Ho2CN2O2 (P-3m1) / SevenNet-0 (machine-learned potential) / conventional cell volume 97.71 Å³ / number of formula units Z 1 / volume per atom 13.96 Å³